DFT results

[a dielectric-dependent hybrid with spin–orbit coupling] interface of lead hafnate with Sr₀.₅Pb₀.₅HfO₃, coherently strained to (001)-oriented Ba₀.₅Ca₀.₅HfO₃ (remark: this method failed a lab check: barrier for electrons): electron barrier from the first layer into the second = 0.709 eV
[HSE06 with spin–orbit coupling] In0.4375Al0.1875Ga0.375As/InP on InP(001): electron barrier from the first layer into the second = 0.104 eV, hole barrier from the first layer into the second = 0.362 eV, calculated first layer's gap = 0.918 eV, calculated second layer's gap = 1.384 eV
[HSE06 with spin–orbit coupling] interface of GaP₀.₁₈₇₅Sb₀.₈₁₂₅ with In₀.₂₅Al₀.₇₅P, coherently strained to (110)-oriented In₀.₂₇Ga₀.₇₃As: electron barrier from the first layer into the second = -0.0602 eV, hole barrier from the first layer into the second = 1.50 eV, calculated first layer's gap = 0.533 eV, calculated second layer's gap = 1.97 eV
[HSE06 with spin–orbit coupling] interface of MgS₀.₁₂₅Te₀.₈₇₅ with CdSe₀.₆₈₇₅Te₀.₃₁₂₅, coherently strained to (001)-oriented MgS₀.₁₈₇₅Te₀.₈₁₂₅: electron barrier from the first layer into the second = -1.425 eV, hole barrier from the first layer into the second = -0.261 eV, calculated first layer's gap = 2.801 eV, calculated second layer's gap = 1.114 eV
[a dielectric-dependent hybrid with spin–orbit coupling] interface of La₀.₅Bi₀.₅GaO₃ with K₀.₅Ag₀.₅SbO₃, coherently strained to (001)-oriented La₀.₅Bi₀.₅GaO₃ (remark: this method failed a lab check: barrier for electrons): electron barrier from the first layer into the second = -3.094 eV
[HSE06 with spin–orbit coupling] interface of Zn₀.₁₈₇₅Mg₀.₈₁₂₅S₀.₇₅Te₀.₂₅ with Hg₀.₀₆₂₅Mg₀.₉₃₇₅S, coherently strained to (001)-oriented GaAs: electron barrier from the first layer into the second = -0.307 eV, hole barrier from the first layer into the second = 1.318 eV, calculated first layer's gap = 2.798 eV, calculated second layer's gap = 3.809 eV
[HSE06 with spin–orbit coupling] interface of gallium phosphide with In₀.₁₂₅Al₀.₆₂₅Ga₀.₂₅P, coherently strained to (110)-oriented GaP: electron barrier from the first layer into the second = -0.448 eV, hole barrier from the first layer into the second = 0.252 eV, calculated first layer's gap = 2.22 eV, calculated second layer's gap = 2.02 eV
[HSE06 with spin–orbit coupling] interface of zinc telluride with CdS₀.₂₅Se₀.₆₈₇₅Te₀.₀₆₂₅, coherently strained to (001)-oriented ZnTe: electron barrier from the first layer into the second = -1.350 eV, hole barrier from the first layer into the second = 0.752 eV, calculated first layer's gap = 1.989 eV, calculated second layer's gap = 1.391 eV
[HSE06 with spin–orbit coupling] interface of silicon with Si₀.₈₄₃₇₅Ge₀.₁₅₆₂₅, coherently strained to (001)-oriented Si₀.₉₀₆₂₅Ge₀.₀₉₃₇₅: electron barrier from the first layer into the second = 0.102 eV, hole barrier from the first layer into the second = -0.123 eV, calculated first layer's gap = 1.067 eV, calculated second layer's gap = 1.046 eV
[HSE06 with spin–orbit coupling] interface of InP₀.₆₈₇₅Sb₀.₃₁₂₅ with AlAs₀.₁₂₅P₀.₃₇₅Sb₀.₅, coherently strained to (001)-oriented InP: electron barrier from the first layer into the second = 0.420 eV, hole barrier from the first layer into the second = 0.438 eV, calculated second layer's gap = 1.43 eV
[HSE06 with spin–orbit coupling] interface of Al₀.₈₇₅Ga₀.₁₂₅As₀.₉₃₇₅P₀.₀₆₂₅ with Si₀.₀₃₁₂₅Ge₀.₉₆₈₇₅, coherently strained to (110)-oriented Ge (remark: this method failed a lab check: barrier for electrons): electron barrier from the first layer into the second = -0.068 eV
[HSE06 with spin–orbit coupling] interface of AlAs₀.₀₆₂₅P₀.₉₃₇₅ with GaAs₀.₁₂₅P₀.₈₇₅, coherently strained to (001)-oriented GaP: electron barrier from the first layer into the second = 0.604 eV, hole barrier from the first layer into the second = -0.645 eV, calculated first layer's gap = 2.135 eV, calculated second layer's gap = 2.095 eV
[HSE06 with spin–orbit coupling] interface of Al₀.₁₈₇₅Ga₀.₈₁₂₅As with In₀.₁₈₇₅Al₀.₂₅Ga₀.₅₆₂₅As₀.₉₃₇₅Sb₀.₀₆₂₅, coherently strained to (001)-oriented GaAs: electron barrier from the first layer into the second = -0.0877 eV, hole barrier from the first layer into the second = -0.175 eV, calculated first layer's gap = 1.53 eV, calculated second layer's gap = 1.27 eV
[HSE06 with spin–orbit coupling] interface of indium arsenide with In₀.₈₁₂₅Al₀.₁₈₇₅As₀.₆₂₅Sb₀.₃₇₅, coherently strained to (001)-oriented InAs: electron barrier from the first layer into the second = 0.396 eV, hole barrier from the first layer into the second = -0.295 eV, calculated first layer's gap = 0.300 eV, calculated second layer's gap = 0.401 eV
[HSE06 with spin–orbit coupling] Al0.4375Ga0.5625N/GaN on GaN(0001): electron barrier from the first layer into the second = -0.494 eV, calculated first layer's gap = 4.003 eV, calculated second layer's gap = 3.223 eV
[a dielectric-dependent hybrid with spin–orbit coupling] BiIn0.75Lu0.25O3/KNbO3 on KNbO3(001) (remark: this method failed a lab check: barrier for electrons): electron barrier from the first layer into the second = -1.598 eV